Simulation summary

Formula & Space group & Functional & Remark & Result \\
\hline
LaPdBi & F-43m & r2SCAN and r2SCAN+rVV10 & signs depend on the cell's orientation & linear electro-optic coefficient r41 6.08 pm/V \\
monoclinic MgGaAlTe2Se2 & C2 & r2SCAN and r2SCAN+rVV10 & signs depend on the cell's orientation & linear electro-optic coefficient r43 3.66 pm/V; linear electro-optic coefficient r61 -3.46 pm/V; linear electro-optic coefficient r12 -3.36 pm/V; linear electro-optic coefficient r32 2.89 pm/V; linear electro-optic coefficient r22 -0.54 pm/V; linear electro-optic coefficient r52 -0.38 pm/V \\
orthorhombic BaAlF5 & P212121 & r2SCAN & signs depend on the cell's orientation & linear electro-optic coefficient r52 0.70 pm/V; linear electro-optic coefficient r41 0.61 pm/V; linear electro-optic coefficient r63 0.35 pm/V \\
trigonal CdZnSeS & P3m1 & r2SCAN & signs depend on the cell's orientation & linear electro-optic coefficient r33 -4.07 pm/V; linear electro-optic coefficient r51 0.42 pm/V; linear electro-optic coefficient r22 -0.34 pm/V; linear electro-optic coefficient r13 0.17 pm/V \\
tetragonal ZnInAlS4 & I-4 & r2SCAN & signs depend on the cell's orientation & linear electro-optic coefficient r41 -2.33 pm/V; linear electro-optic coefficient r63 -2.05 pm/V; linear electro-optic coefficient r51 -0.28 pm/V; linear electro-optic coefficient r13 -0.20 pm/V \\
triclinic BaGa2GeSe6 & P1 & r2SCAN and r2SCAN+rVV10 & signs depend on the cell's orientation & linear electro-optic coefficient r11 -3.71 pm/V; linear electro-optic coefficient r22 -3.39 pm/V; linear electro-optic coefficient r12 -2.91 pm/V; linear electro-optic coefficient r61 -2.58 pm/V; linear electro-optic coefficient r43 2.28 pm/V; linear electro-optic coefficient r33 -2.24 pm/V \\
orthorhombic SrZnSnSe4 & Ama2 & r2SCAN and r2SCAN+rVV10 & signs depend on the cell's orientation & linear electro-optic coefficient r51 -4.96 pm/V; linear electro-optic coefficient r42 3.51 pm/V; linear electro-optic coefficient r23 3.50 pm/V; linear electro-optic coefficient r13 -3.30 pm/V; linear electro-optic coefficient r33 0.17 pm/V \\
monoclinic GaAlSe3 & Cc & r2SCAN and r2SCAN+rVV10 & signs depend on the cell's orientation & linear electro-optic coefficient r33 7.75 pm/V; linear electro-optic coefficient r11 -3.35 pm/V; linear electro-optic coefficient r23 -2.80 pm/V; linear electro-optic coefficient r21 2.70 pm/V; linear electro-optic coefficient r62 2.66 pm/V; linear electro-optic coefficient r42 -2.23 pm/V \\
cubic Be4TeO7 & F-43m & r2SCAN & signs depend on the cell's orientation & linear electro-optic coefficient r41 -0.60 pm/V \\
AgGaSeS & I212121 & r2SCAN & signs depend on the cell's orientation & linear electro-optic coefficient r41 3.60 pm/V; linear electro-optic coefficient r63 3.18 pm/V; linear electro-optic coefficient r52 2.59 pm/V \\
triclinic BaCa3Si10O6N12 & P1 & r2SCAN & signs depend on the cell's orientation & linear electro-optic coefficient r31 0.82 pm/V; linear electro-optic coefficient r53 0.62 pm/V; linear electro-optic coefficient r52 0.50 pm/V; linear electro-optic coefficient r51 -0.48 pm/V; linear electro-optic coefficient r33 -0.39 pm/V; linear electro-optic coefficient r63 0.36 pm/V \\
tetragonal MgCdS2 & I-42d & r2SCAN & signs depend on the cell's orientation & linear electro-optic coefficient r63 -1.90 pm/V; linear electro-optic coefficient r41 -1.69 pm/V \\